{"formula": "PdZnIn", "sg": "Cmcm", "xc": "r2SCAN+rVV10", "net magnetic moment [μB/formula unit]": 0.00}
{"formula": "CeZrPd2Sb2", "sg": "P-3m1", "xc": "DFT-LDA", "remark": "not the ground state", "net magnetic moment [μB/formula unit]": 0.41}
{"formula": "Al2CTe", "sg": "I-42d", "xc": "r2SCAN meta-GGA", "net magnetic moment [μB/formula unit]": 0.00}
{"formula": "B2O3", "sg": "C2", "xc": "DFT (PBE)", "net magnetic moment [μB/formula unit]": 0.00}